r²SCAN predicts that Ge₂Mo₂N₅ (P6₃/mmc) has a formation energy ΔEcp relative to the most competing phases of 35 meV atom⁻¹ and a N(EF) of 0.12 per eV per atom. r2SCAN+U predicts that MoPO4 (P-1) has a formation energy ΔEcp relative to the most competing phases of 39 meV atom⁻¹. r2SCAN+rVV10 gives Cs₂TlMgBr₆ (Fm-3m) a formation energy ΔEcp relative to the most competing phases of 62 meV atom⁻¹. r²SCAN gives Ca12Te4O25 (P1) a formation energy ΔEcp relative to the most competing phases of 32 meV atom⁻¹.